First-principles data

Hf4CoGe in P4/mcc
functional: r2SCAN
unit cell volume (Z = 2): 223.4 Å³